r2SCAN+U predicts that Ag2NiGaF7 (Imma) has a silver 4d occupation number per atom of 10, a mean energy of the filled silver 4d states measured from the valence band edge of -0.91 eV, a nickel 3d occupation number per atom of 8.1, a mean energy of the filled nickel 3d states measured from the valence band edge of -2.49 eV, a gallium 4s occupation number per atom of 0.4 and a mean energy of the filled gallium 4s states measured from the valence band edge of -7.69 eV.

r²SCAN predicts that monoclinic In3GaSn (P2_1/m, monoclinic) has an indium 5s occupation number per atom of 1.3, a DOS-weighted average of E − EF over occupied In 5s states of -4.53 eV, an indium 5p occupation number per atom of 1.6, a DOS-weighted average of E − EF over occupied In 5p states of -3.79 eV, a gallium 4s occupation number per atom of 1.3 and a DOS-weighted average of E − EF over occupied Ga 4s states of -5.65 eV.

r²SCAN predicts that TaNbCAs (P-6m2) has an arsenic 4s occupation number per atom of 1.5, a DOS-weighted average of E − EF over occupied As 4s states of -12.19 eV, an arsenic 4p occupation number per atom of 3.6 and a DOS-weighted average of E − EF over occupied As 4p states of -4.26 eV.

r2SCAN+rVV10 gives orthorhombic Cs2InSb (Amm2, orthorhombic) a cesium 5p occupation number per atom of 5.9, a mean energy of the filled cesium 5p states measured from the valence band edge of -9.88 eV, an indium 5s occupation number per atom of 1.6, a mean energy of the filled indium 5s states measured from the valence band edge of -4.59 eV, an indium 5p occupation number per atom of 2.0 and an antimony 5s occupation number per atom of 1.6.